Q: What does r2SCAN+D3(BJ) give for ordered GaSe0.25S0.75 in Cm (remark: doubtful: it includes the strain energy of another functional's geometry)?
A: The energy of formation is -0.79 eV/atom.

Task: estimate the r2SCAN+U+rVV10 result for TiSnO2 in P2/m.
Answer: energy of formation -2.41 eV/atom

Task: estimate the r2SCAN+rVV10 result for TaSb in P4/nmm.
Answer: energy of formation -0.12 eV/atom

Task: estimate the r2SCAN+rVV10 result for CsAu2UI8 in C2/m.
Answer: energy of formation -0.73 eV/atom

Task: estimate the DFT-r2SCAN result for orthorhombic Bi2SiO5 in Cmc21 (spin polarisation off).
Answer: energy of formation -1.99 eV/atom

Q: What does r2SCAN+U give for CsFeF4 in P4/nmm?
A: The energy of formation is -2.85 eV/atom.

Q: What does r2SCAN+rVV10 give for NbS3-HP?
A: The energy of formation is -0.97 eV/atom.

Q: What does r2SCAN+U give for KBa2V2F11 in C2/m?
A: The energy of formation is -3.59 eV/atom.

Task: estimate the DFT-PBEsol result for SrLaNi2Sb2 in P-3m1.
Answer: energy of formation -0.78 eV/atom

Q: What does DFT-HSE06 give for Ir2PtCuAl4 in C222?
A: The energy of formation is -0.94 eV/atom.

Q: What does r2SCAN+rVV10 give for Sc2GeAt2 in R-3m?
A: The energy of formation is -1.09 eV/atom.

Q: What does DFT-r2SCAN give for Hf3CuN in Cmcm?
A: The energy of formation is -0.97 eV/atom.

Q: What does DFT-r2SCAN give for HfNi4As2 in P42/mnm?
A: The energy of formation is -0.51 eV/atom.

Q: What does PET-OMAD-S (machine-learned potential) give for Ti3Nb3C4Si2 in P3m1?
A: The energy of formation is -0.80 eV/atom.

Q: What does DFT-r2SCAN give for ZrVZn4 in F-43m?
A: The energy of formation is -0.26 eV/atom.

Q: What does DFT-r2SCAN give for SrZn2F6 in C2/m?
A: The energy of formation is -3.11 eV/atom.

Task: estimate the SevenNet-0 (machine-learned potential) result for LiBa4Nb3O12 in Im-3m.
Answer: energy of formation -2.81 eV/atom

Q: What does r2SCAN+rVV10 give for Ba2PdF6 in Cmce?
A: The energy of formation is -3.30 eV/atom.

Task: estimate the DFT-r2SCAN result for SrCaAgGa in F-43m.
Answer: energy of formation -0.32 eV/atom

Task: estimate the DFT-PBEsol result for Al3BAsP3 in Cm.
Answer: energy of formation -0.37 eV/atom

Task: estimate the SCAN+rVV10 result for Li2TaNbSe6 in R3 (remark: doubtful: the cell isn't fully relaxed).
Answer: energy of formation -0.87 eV/atom

Q: What does MACE-MPA-0 (machine-learned potential) give for AgAlGeSe3S in P1?
A: The energy of formation is -0.50 eV/atom.

Q: What does DFT-PBEsol give for Sc3SnB in Pm-3m?
A: The energy of formation is -0.64 eV/atom.

Task: estimate the DFT-PBEsol result for Hf3Si2N3 in I4/mmm.
Answer: energy of formation -1.24 eV/atom